DFT results

According to WC, a neutral Te vacancy in CsCl-type BaTe (32-atom cell, Ba-rich) (remark: doubtful: it includes the strain energy of another functional's geometry) has a formation energy of -0.05 eV.
According to GGA-PBEsol, a neutral Al antisite on the Nb site in NbAuAl2 (No. 123) (32-atom cell, from the pure elements) has a formation energy of 1.78 eV.
At the r2SCAN meta-GGA level, a neutral Co vacancy in Co3Ni4Ga5 (P-3m1) (Co-rich) shows a formation energy of -0.17 eV.
At the r2SCAN meta-GGA level, a neutral As antisite on the In site (site 1 of 4) in In8As7Sb (No. 146) (32-atom cell, from the pure elements) shows a formation energy of 1.28 eV.